1. Sr3CuSn3 (space group C2/m): r2SCAN Fermi-level DOS projected onto Sr 4d orbitals (per eV per Sr atom) 0.24, Fermi-level DOS projected onto Cu 3d orbitals (per eV per Cu atom) 0.12, Fermi-level DOS projected onto Sn 5s orbitals (per eV per Sn atom) 0.015, Fermi-level DOS projected onto Sn 5p orbitals (per eV per Sn atom) 0.35
2. orthorhombic MnNi2 (space group No. 71): r2SCAN formation energy from the elements -0.13 eV atom⁻¹